Computed values

Within r2SCAN+D4, RhTe6Cl3 in R-3c, rhombohedral is found to have a density of 5.52 g/cm³ and an energy above competing phases of -21 meV/atom.
Ti2HfC2N in I4mm, tetragonal was studied in PET-OMat-S (machine-learned potential), where its lowest optical phonon at the zone centre (negative if imaginary) equals 177.0 cm⁻¹.